Computed values

With PET-OMat-S (machine-learned potential), we obtain for monoclinic VCrB2 (C2/m, No. 12) (m/n superlattice, m = 2, n = 2) an average volume per atom of 8.7 Å³/atom.

With DFT-r2SCAN, we obtain for trigonal CaLaAl2Si2 (P-3m1, No. 164) a principal EFG component Vzz at the Ca site of 0.51 ×10²¹ V/m², an asymmetry parameter of the electric field gradient at Ca of 0.00, an absolute value of the nuclear quadrupole coupling constant of calcium of 0.503 MHz, a highest zero-field quadrupole resonance frequency of the Ca nuclei of 0.108 MHz, a principal EFG component Vzz at the La site of 5.03 ×10²¹ V/m² and an asymmetry parameter of the electric field gradient at La of 0.00.

Calculations on monoclinic Mg2Ti3O8(100) (C2/m, No. 12) (Mg-terminated, with 4 O beneath, from the bulk band edges) with DFT-r2SCAN yield a surface electron affinity χ of 2.99 eV.

With DFT-r2SCAN, we obtain for tetragonal La2Y2Ge2O (I4/mmm, No. 139) a local magnetic moment on La of 0.20 μ_B, a local magnetic moment on Y of 0.03 μ_B and a local magnetic moment on Ge of -0.04 μ_B.

Calculations on orthorhombic La3Pd2Pt2Ge4 (Immm, No. 71) with DFT-r2SCAN yield an unscreened Drude plasma energy of 3.53 eV, a minimum unscreened ħω_p over polarizations of 2.95 eV, a lowest plasmon energy of 12.78 eV, a solar absorptance αs (opaque) of 48 %, a luminous transmittance of a 10 nm thick film of 43 % and a spectral extent of optical hyperbolicity of 0.00 eV.

With DFT-r2SCAN, we obtain for Y2Co5B4 (Fmmm) a real permittivity ε′ at 633 nm of -0.33 and an ε2 at 633 nm of 18.

With DFT-r2SCAN, we obtain for rhombohedral La3Ag2Ga7 (R-3m, No. 166) a number of 4s electrons per gallium atom in filled states of 1.1, a barycentre of the filled part of the Ga 4s band referenced to the Fermi energy of -6.32 eV, a number of 4p electrons per gallium atom in filled states of 2.1 and a barycentre of the filled part of the Ga 4p band referenced to the Fermi energy of -3.07 eV.

With r2SCAN+rVV10, we obtain for monoclinic TlAgHgS2 (C2/m, No. 12) an energy above the ground-state hull of 45 meV per atom, an E_coh of 2.71 eV per atom, a theoretical density of 7.80 g/cm3 and a formation energy E_f calculated with spin–orbit coupling (SOC) of -0.202 eV per atom.

Calculations on monoclinic BaAu2Zn3 (C2/m, No. 12) with DFT-r2SCAN yield a spectral extent of optical hyperbolicity of 0.00 eV and an absorptive part ε2 of the interband dielectric function averaged from 800 to 2500 nm of 49.

With DFT-r2SCAN, we obtain for La3IrO (Pnma) an elastic shear modulus of 23 GPa and a Young's modulus of 63 GPa.

Calculations on CB electrons in tetragonal HgBeSe2 (I-42d, No. 122) with r2SCAN with spin–orbit coupling yield a Seebeck coefficient at 600 K and a carrier concentration of 1e+18 cm⁻³ of -346 μV/K, a Seebeck coefficient at 600 K and a carrier concentration of 1e+19 cm⁻³ of -165 μV/K and a Seebeck coefficient at 600 K and a carrier concentration of 1e+20 cm⁻³ of -56 μV/K.

With DFT-r2SCAN, we obtain for monoclinic Cr2TiS4 (C2/m, No. 12) an average on-site harmonic force constant for chromium of 169 N/m, an average on-site harmonic force constant for titanium of 126 N/m and an average on-site harmonic force constant for sulfur of 138 N/m.